First-principles data

compound	symmetry	method	result
Na<sub>4</sub>BeAs<sub>2</sub>	R-3m	DFT-r2SCAN	cell volume V (hexagonal axes, Z = 3) 525.8 Å³; volume per atom 25.04 Å³
Ga<sub>3</sub>N<sub>2</sub>As	Imm2	MACE-MPA-0 (machine-learned potential)	unit cell volume (Z = 2) 179.8 Å³
Al<sub>2</sub>PBr	P-6m2	rev-vdW-DF2	conventional cell volume (Z = 2) 204.7 Å³
SrCa2V2O8	R-3	r²SCAN+U	unit cell volume (hexagonal axes, Z = 3) 509.3 Å³; volume per atom 13.06 Å³
Ni<sub>4</sub>Ga<sub>5</sub>	C2/m	DFT-PBE	unit cell volume 239.9 Å³; number of atoms in the cell 18
AsOF	P41212	MACE-MPA-0 (machine-learned potential)	volume of the conventional unit cell 187.3 Å³; number of formula units Z 4
C<sub>16</sub>H<sub>18</sub>OS	P-1	r²SCAN+rVV10	cell volume (72 atoms) 626.4 Å³; volume per atom 8.700 Å³
CaYPdAg	F-43m	DFT-r2SCAN	cell volume 361.7 Å³; number of formula units Z 4